chromatite (CaCrO$_{4}$), lanthanum substitutional on calcium (LaCa)
functional: r²SCAN with HSE06 band edges
remark: further charges may be stable; Its formation energy is below zero at every Fermi level, so either the crystal takes up this defect in bulk, or a competing phase that would limit it isn't listed
unpaired-spin count for q = +1: 0.00
unpaired-spin count for q = 0: 1

Ca$_{2}$CdO$_{3}$ in Immm, #71
functional: DFT-PBEsol
volume per atom: 13 Å³ per atom